Zn3S2Te (P3m1), (11-20)-oriented surface, 5.9 Å slab
functional: HSE06 hybrid DFT
theoretical band gap: 2.97 eV

LaBr2 (R3m), under biaxial strain of +2.4% in the (0001) plane, other dimensions fixed
functional: HSE06+D3(BJ)
theoretical band gap: 0.00 eV

Tl2CaSnO6 (R3)
functional: HSE06 hybrid DFT
theoretical band gap: 1.81 eV

CaCd2ZnTe4 (R3m)
functional: DFT-LDA
theoretical band gap: 0.63 eV

FeNiGa2 (P4/mmm)
functional: PBEsol+DMFT
theoretical band gap: 0.00 eV

TaS2 (P2_1/c)
functional: r2SCAN meta-GGA
theoretical band gap: 0.00 eV

CaTiGeO5 (C2/c)
functional: GW (G0W0@r2SCAN)
theoretical band gap: 5.01 eV

C4H10N2O2 (Pnma), (100) plane strained biaxially by +0.8%
functional: revPBE0
theoretical band gap: 6.97 eV